- VYSi [P4/nmm, no. 129]: r2SCAN meta-GGA mass density 4.89 g/cm³, energy relative to the most stable decomposition products 42 meV/atom, energy of cohesion 5.12 eV/atom, total DOS at the Fermi energy 0.41 per eV per atom
- OsO₂ [P4₂/mnm, no. 136], at 5 GPa: PET-OMAD-S (machine-learned potential) (remark: without LO-TO splitting) highest optical phonon frequency at Γ 753 1/cm; vs experimental value: OsO2 (rutile, P42/mnm) at ambient pressure: highest zone-centre phonon = 727 cm⁻¹ (B2g, highest of Raman-active modes only, Raman scattering)
- RuBaF₆ [R-3, no. 148]: r2SCAN+rVV10 highest magnetic moment on any atom 1.19 μB, magnetisation μ0M 0.21 T, E(lowest non-FM order) − E(FM) 1 meV per magnetic atom
- PbZnNCl [P3m1]: GGA-PBEsol calculated E_gap 1.34 eV